Computed values

rhombohedral CaAgF<sub>3</sub> [#161] was studied in r2SCAN, where its net magnetic moment equals 0.00 μB/formula unit.

cubic GaV<sub>4</sub>S<sub>8</sub> [#216] was studied in rev-vdW-DF2, where its magnetic moment equals 0.82 μB per formula unit.

rhombohedral Tl<sub>3</sub>ScF<sub>6</sub> [#148] was studied in r2SCAN, where its total spin moment equals 0.00 μB per formula unit.

orthorhombic WSb<sub>2</sub>O<sub>6</sub> [#42] was studied in r2SCAN+D4, where its net moment per formula unit equals 0.00 μB.

monoclinic MnCr<sub>2</sub>Se<sub>4</sub> [#12] was studied in r2SCAN+rVV10, where its total magnetic moment equals 0.00 μB/formula unit.

monoclinic Nd<sub>2</sub>ZnPtO<sub>6</sub> [#14] was studied in r2SCAN (remark: 4f moments left out), where its net moment equals 0.00 μB/formula unit.

Al2VO4 [P-3m1] was studied in r2SCAN+U, where its total spin moment equals 0.00 μB per formula unit.

Within r2SCAN+U+rVV10, triclinic CuAu<sub>2</sub>F<sub>8</sub> [#2] is found to have a total magnetic moment of 0.00 μB per formula unit.